According to DFT (r2SCAN), Li2SiF6 in P42/mnm has an E above hull of 0.0 meV per atom, a cohesive energy of 4.84 eV atom⁻¹ and a mass density of 3.04 g/cm³. Measurements on Li2SiF6 (hexagonal, P321) find a density of 2.8 g/cm³. At the DFT (r2SCAN) level, monoclinic intermetallic ScZr6Rh2 in No. 12 shows an elastic tensor component C46 of -9.0 GPa. According to DFT (r2SCAN), rhombohedral intermetallic Ba2CaPd9 in No. 166 has a ΔHf of -0.49 eV atom⁻¹. At the DFT (r2SCAN) level, tetragonal strontium magnesium indium germanide Sr2Mg4InGe3 in No. 115 shows a ⟨ε2^inter⟩ (800–2500 nm) of 11. At the DFT (r2SCAN) level, tetragonal intermetallic Ta2Co3Ni3Al4 in No. 139 shows an atomic volume of 12.3 A^3/atom. At the r2SCAN+SOC level, mobile electrons in tetragonal lanthanum copper oxyselenide in No. 129 shows a Seebeck coefficient at 600 K and a carrier concentration of 1e+18 cm⁻³ of -555 μV/K, a Seebeck coefficient at 600 K and a carrier concentration of 1e+19 cm⁻³ of -358 μV/K, a Seebeck coefficient at 600 K and a carrier concentration of 1e+20 cm⁻³ of -170 μV/K and a Seebeck coefficient at 600 K and a carrier concentration of 1e+21 cm⁻³ of -65 μV/K. At the DFT (r2SCAN) level, the 237Np Mössbauer spectrum of NaLi2NpO4 in I-4m2 shows a Np isomer shift relative to NpAl2 of -35 mm/s. At the DFT (r2SCAN) level, P migration by the interstitial mechanism in WSe2 in P63/mmc (bulk 2H, charge +1) (remark: r2SCAN's barrier changed by +0.12 eV from the smaller supercell to the larger, so it may not be converged in the cell's size; At the lowest form or the saddle a carrier is only weakly bound, and spreads over much of the supercell) shows an Em in the (0 0 1) plane of 1.58 eV and a three-dimensional diffusion barrier (upper limit) of 2.11 eV. According to r2SCAN+rVV10, cubic scandium monotelluride in No. 225 has a ΔHf of -1.29 eV atom⁻¹. According to r2SCAN+rVV10, triclinic C18H12O6Si in No. 2 has an atomic volume of 10.2 A^3/atom. At the DFT-PBEsol level, orthorhombic intermetallic W2IrRh in No. 51 (1 + 1 superlattice) shows an atomic volume of 14.6 A^3/atom. At the DFT (r2SCAN) level, DyFe2B2 in I4/mmm shows a small-sphere absorption in water over the 400–700 nm range of 14 μm²/μm³ and a small-sphere absorption in water over the 700–1350 nm range of 5.8 μm²/μm³. At the DFT (r2SCAN) level, hexagonal intermetallic Zr3Cu3Al2 in No. 189 shows a wavelength at the reflectance minimum of 670 nm and a reflectivity at the dip of 49 %. At the r2SCAN with HSE06 band edges level, a Nb antisite on the Sc site (NbSc) in triclinic scandium niobium oxide Sc11Nb3O24 in No. 1 (site 1a at 0.18 0.36 0.88) (remark: further charges may be stable) shows a number of unpaired electrons in the +2 charge state of 0.00 and a number of unpaired electrons in the +1 charge state of 1. At the hybrid DFT (HSE06) level, C54-TiSi2(311) contact on Si(111) with S_Si at the interface (1.3×10¹⁴ per cm²) (remark: a lone dopant may differ; an idealized interface; the same calculation in r2SCAN failed its lab check) shows a change in the conduction-band Schottky barrier with dopant segregation (doped − undoped) of -0.03 eV. According to r2SCAN+rVV10, cubic silver tantalum niobium oxide Ag4Ta3NbO12 in No. 229 has a CBM effective mass of 0.43 m₀. According to MACE-MPA-0+D3(BJ) (machine-learned potential), Sr2Sc2O2S3 in C2/m has an atomic volume of 19.0 A^3/atom. At the DFT (r2SCAN) level, orthorhombic molybdenum borocarbide in No. 63 shows a Mo-4d N(EF) per eV per Mo atom of 0.63, a B-2p N(EF) per eV per B atom of 0.075 and a C-2p N(EF) per eV per C atom of 0.077. At the DFT (r2SCAN) level, tetragonal CaGeP in No. 129 shows a small-sphere absorption in water over the 400–700 nm range of 19 μm²/μm³ and a small-sphere absorption in water over the 700–1350 nm range of 12 μm²/μm³. At the r2SCAN+U level, tetragonal BaMn2P2O8 in No. 142 shows a modulus of the manganese nuclear quadrupole coupling e²Qq/h of 20.6 MHz, a highest ν_NQR(Mn) of 6.14 MHz, an electric field gradient Vzz at P of 0.59 ×10²¹ V/m² and an EFG asymmetry parameter η at the P site of 0.41. At the DFT (r2SCAN) level, monoclinic Y3LaBaSi3O13 (10-1) in No. 4 (remark: perhaps lowered by a distortion) shows a surface energy γ of 1.15 J/m². At the DFT (r2SCAN) level, orthorhombic calcium silver fluoride Ca2Ag3F7 in No. 36 shows a me* (DOS) of 0.70 m₀, a conduction-band effective DOS at 300 K of 1.5e+19 cm^-3, a gap to the next-higher conduction band of 1.49 eV, a hole effective mass of 8.2 m₀, a valence-band density-of-states effective mass of 7.6 m₀ and a valence band effective density of states Nv at 300 K of 5.2e+20 cm^-3. At the r2SCAN+rVV10 level, monoclinic cesium strontium protactinium selenide Cs3Sr2PaSe6 in No. 12 shows a ΔHf of -1.89 eV atom⁻¹. According to r2SCAN+U, orthorhombic lanthanum molybdenum oxide La3MoO7 in No. 31 (remark: has imaginary modes) has a lowest phonon frequency ω_min (imaginary shown as negative) of -437 1/cm and a phonon cut-off frequency ν_max of 734 1/cm. At the DFT (r2SCAN) level, orthorhombic intermetallic MoRh2Zn2 in No. 65 shows an ε2 at 3 eV excluding the intraband (Drude) term of 19 and an ε2 at 5 eV excluding the intraband (Drude) term of 7.9. According to DFT (LDA), Sn substituting for Bi (site 3 of 4) in BiBr in P-1 (1 in 16) (remark: doubtful: it includes the strain energy of another functional's geometry) has a substitutional energy of 0.85 eV. According to DFT (r2SCAN), monoclinic sodium aluminum oxide Na3AlO3 in No. 14 has an atomic volume of 13.0 A^3/atom. According to r2SCAN+rVV10, monoclinic potassium neptunium tin sulfide K3NpSn2S6 in No. 12 has a magnetic moment per atom of 0.00 μB/atom. According to r2SCAN+rVV10, C6H16CoN10O8 in P-1 has a μ_0M_s of 0.10 T. According to r2SCAN and r2SCAN+rVV10, monoclinic BiSb3Se6 in No. 11 has a highest infrared-active longitudinal optical mode frequency of 215 1/cm. According to HSE06+SOC, mobile electrons in monoclinic cesium lutetium tungsten oxide CsLuW2O8 in No. 13 (remark: The electrons are so heavy that they may hop rather than move in bands, which the calculation assumes) has a Seebeck coefficient at 600 K and a carrier concentration of 1e+18 cm⁻³ of -752 μV/K, a Seebeck coefficient at 600 K and a carrier concentration of 1e+19 cm⁻³ of -553 μV/K, a Seebeck coefficient at 600 K and a carrier concentration of 1e+20 cm⁻³ of -354 μV/K and a Seebeck coefficient at 600 K and a carrier concentration of 1e+21 cm⁻³ of -152 μV/K. At the DFT (r2SCAN) level, monoclinic beryllium phosphate in No. 15 shows an E above hull of 0.0 meV per atom, a cohesive energy of 5.85 eV atom⁻¹ and a mass density of 2.87 g/cm³.